* K2Cu3CdF12 (R-3m, no. 166): r2SCAN DOS at the Fermi level 0.22 per eV per atom
* TbCo9Si4 (I4/mcm, no. 140): r2SCAN DOS at the Fermi level 0.34 per eV per atom
* RbCu4Cl7 (Pmn2_1, no. 31): r2SCAN+U+rVV10 DOS at the Fermi level 0.14 per eV per atom
* BaLa2Pt9 (R-3m, no. 166): r2SCAN DOS at the Fermi level 0.69 per eV per atom
* LiCoGe (P4/nmm): r2SCAN DOS at the Fermi level 0.28 per eV per atom
* Sc4Co3Ag (P4/mmm, no. 123): r2SCAN DOS at the Fermi level 0.39 per eV per atom
* BaMg9Pt2 (I4_1/amd, no. 141): r2SCAN DOS at the Fermi level 0.60 per eV per atom
* MgRh4Ir (C2/m, no. 12): r2SCAN DOS at the Fermi level 1.33 per eV per atom
* Au8Zn2Al3 (Cmmm, no. 65): r2SCAN DOS at the Fermi level 0.28 per eV per atom
* Ta3Mn4Ga (P4/mmm): r2SCAN DOS at the Fermi level 0.32 per eV per atom
* SmMn4Co8 (I4/mmm): r2SCAN DOS at the Fermi level 0.55 per eV per atom
* Ni5Zn (P-62m, no. 189): r2SCAN DOS at the Fermi level 1.34 per eV per atom
* SrMn2Si2 (I4/mmm, no. 139): r2SCAN DOS at the Fermi level 0.23 per eV per atom
* Tb4Fe3B6 (C2/m): r2SCAN DOS at the Fermi level 0.28 per eV per atom
* omega-niobium metal (P6/mmm, no. 191): r2SCAN DOS at the Fermi level 0.90 per eV per atom
* Ba2EuNpO6 (P-1, no. 2): r2SCAN+U DOS at the Fermi level 0.53 per eV per atom